GaIrNiNb (space group I-4m2) | r2SCAN with spin–orbit coupling | Nb orbital moment for magnetization along the a axis: -0.004 μ_B | Ni orbital moment for magnetization along the a axis: 0.024 μ_B
Sr2AlRuO6 (space group Fm-3m) | r2SCAN with spin–orbit coupling | orbital magnetic moment of oxygen with spins along c: 0.003 μ_B | O orbital moment for magnetization along the a axis: 0.003 μ_B
Au2CoSc8 (space group C2/m) | r2SCAN with spin–orbit coupling | μ_orb of Co (spins ∥ b): 0.043 μ_B
PdCrP (space group P-62m) | r2SCAN with spin–orbit coupling | orbital magnetic moment of palladium with spins along c: 0.008 μ_B
Ti5Co4Au (space group P4/mmm) | r2SCAN with spin–orbit coupling | orbital magnetic moment of gold with spins along c: 0.009 μ_B
Cu2Pd6Mn (space group C2/m) | r2SCAN with spin–orbit coupling | μ_orb of Cu (spins ∥ b): 0.002 μ_B
Nb2CoPt (space group P4/mmm) | r2SCAN with spin–orbit coupling | Co orbital moment for magnetization along the a axis: 0.052 μ_B
Ga2RhV (space group Fm-3m) | r2SCAN with spin–orbit coupling | V orbital moment for magnetization along the a axis: -0.006 μ_B | Rh orbital moment for magnetization along the a axis: 0.008 μ_B
GaMnMoC (space group P6_3mc) | r2SCAN with spin–orbit coupling | orbital magnetic moment of molybdenum with spins along c: -0.001 μ_B | Mo orbital moment for magnetization along the a axis: -0.003 μ_B
NaF2 (space group Immm) | r2SCAN with spin–orbit coupling | μ_orb of F (spins ∥ [0 1 0.20]): 0.000 μ_B | F orbital moment for magnetization along the a axis: 0.004 μ_B
Pt2Ni (space group I4/mmm) | r2SCAN with spin–orbit coupling | m_orb(Ni) for M ∥ [110]: 0.000 μ_B
ScMnNi (space group Imma) | r2SCAN with spin–orbit coupling | Sc orbital moment for magnetization along the a axis: -0.004 μ_B | Ni orbital moment for magnetization along the a axis: 0.027 μ_B | μ_orb of Sc (spins ∥ b): -0.003 μ_B | μ_orb of Ni (spins ∥ b): 0.030 μ_B
CrLiRb2Br6 (space group P-3m1) | r2SCAN with spin–orbit coupling | m_orb(Cr) for M ∥ [110]: 0.014 μ_B
TaMnMg2N4 (space group P2/m) | r2SCAN with spin–orbit coupling | m_orb(Ta) for M ∥ [302]: -0.005 μ_B | μ_orb of Ta (spins ∥ b): -0.004 μ_B
Sn3CoCu2S8 (space group R-3m) | r2SCAN with spin–orbit coupling | orbital magnetic moment of copper with spins along c: 0.004 μ_B | orbital magnetic moment of cobalt with spins along c: 0.038 μ_B | Cu orbital moment for magnetization along the a axis: 0.004 μ_B | Co orbital moment for magnetization along the a axis: 0.032 μ_B
Fe3Rh (space group Fm-3m) | r2SCAN with spin–orbit coupling | Rh orbital moment for magnetization along the a axis: 0.052 μ_B
Cr4GaC2As (space group P-6m2) | r2SCAN with spin–orbit coupling | As orbital moment for magnetization along the a axis: 0.001 μ_B
IrFe2Ti (space group F-43m) | r2SCAN with spin–orbit coupling | Ti orbital moment for magnetization along the a axis: -0.032 μ_B | Ir orbital moment for magnetization along the a axis: 0.067 μ_B
MnCr3Nb2 (space group R-3m) | r2SCAN with spin–orbit coupling | m_orb(Nb) for M ∥ [110]: 0.002 μ_B | m_orb(Cr) for M ∥ [110]: -0.018 μ_B
CrWTi (space group I4mm) | r2SCAN with spin–orbit coupling | orbital magnetic moment of titanium with spins along c: -0.004 μ_B | orbital magnetic moment of tungsten with spins along c: -0.016 μ_B | orbital magnetic moment of chromium with spins along c: 0.018 μ_B | Ti orbital moment for magnetization along the a axis: -0.001 μ_B | W orbital moment for magnetization along the a axis: -0.010 μ_B | Cr orbital moment for magnetization along the a axis: 0.000 μ_B
GeV4Se8 (space group I-4m2) | r2SCAN with spin–orbit coupling | orbital magnetic moment of vanadium with spins along c: -0.020 μ_B | V orbital moment for magnetization along the a axis: -0.021 μ_B
MnCrNbTa (space group P4mm) | r2SCAN with spin–orbit coupling | orbital magnetic moment of tantalum with spins along c: -0.020 μ_B | orbital magnetic moment of niobium with spins along c: -0.007 μ_B | orbital magnetic moment of chromium with spins along c: -0.014 μ_B
NiRuRhIr (space group R3m) | r2SCAN with spin–orbit coupling | orbital magnetic moment of nickel with spins along c: 0.054 μ_B | Ru orbital moment for magnetization along the a axis: -0.002 μ_B
Pt4Ni3Hf (space group I4/mmm) | r2SCAN with spin–orbit coupling | Hf orbital moment for magnetization along the a axis: -0.002 μ_B